First-principles data

When Ga₇InAs₈ (space group F-43m) is calculated with r²SCAN shifted to the HSE06 gap, the 589 nm absorption coefficient due to k-conserving transitions is 5.5 per μm and the ideal PCE at 0.5 μm absorber thickness (direct transitions only) is 29.2 %.

We ran r2SCAN on Zn₆Ag₆La (space group Immm) and found that its average net Bader charge per La atom is 1.52 e, its average net Bader charge per Ag atom is -0.30 e and its average net Bader charge per Zn atom is 0.04 e.

We ran r²SCAN+rVV10 on NaCsS (space group P4/nmm) and found that its average net Bader charge per Cs atom is 0.74 e, its average net Bader charge per Na atom is 0.82 e and its average net Bader charge per S atom is -1.56 e.

When VCrMg₆O₈ (space group P4/mmm) is calculated with r²SCAN+U, the EFG asymmetry (V) is 0.00.